1. YBiSe3 in P21/m: HSE06 + SOC undoped Seebeck coefficient at 600 K -59 μV/K, undoped Seebeck coefficient at 900 K -59 μV/K
2. Ba5TeS4 in C2/m: r2SCAN + SOC Seebeck coefficient along the most conductive principal axis at 900 K without doping -212 μV/K, intrinsic thermopower along the second most conductive direction at 900 K -1083 μV/K, Seebeck coefficient S of the undoped material at 900 K along the principal axis of lowest conductivity -1155 μV/K
3. CuScZrS4 in Imma: r2SCAN + SOC (remark: The undoped crystal's own electrons and holes change the coefficient by 10 μV/K or more up to 10¹⁹ per cm³ at 300 K, up to 10²⁰ at 600 K and up to 10²⁰ at 900 K, and the second set's often at heavier doping and lower temperature too. Those values, of which some even have their sign reversed, hang on the gap, and on giving electrons and holes the same relaxation time. r2SCAN usually makes a gap too narrow. HSE06 gives these bands a gap of 0.74 eV) intrinsic a-axis thermopower at 300 K 23 μV/K, intrinsic a-axis thermopower at 600 K 14 μV/K, intrinsic a-axis thermopower at 900 K -7 μV/K, thermopower S (undoped, b direction, 300 K) -126 μV/K, thermopower S (undoped, b direction, 600 K) -59 μV/K, thermopower S (undoped, b direction, 900 K) -43 μV/K
4. In2SnSe in I-42d: r2SCAN + SOC (remark: The undoped crystal's own electrons and holes change the coefficient by 10 μV/K or more up to 10¹⁹ per cm³ at 300 K, up to 10²⁰ at 600 K and up to 10²⁰ at 900 K, and the second set's often at heavier doping and lower temperature too. Those values, of which some even have their sign reversed, hang on the gap, and on giving electrons and holes the same relaxation time. r2SCAN can close a real gap) intrinsic a-axis thermopower at 300 K -59 μV/K, intrinsic a-axis thermopower at 600 K -65 μV/K, intrinsic a-axis thermopower at 900 K -70 μV/K, intrinsic Seebeck coefficient along the c axis at 300 K -56 μV/K, intrinsic Seebeck coefficient along the c axis at 600 K -57 μV/K, intrinsic Seebeck coefficient along the c axis at 900 K -59 μV/K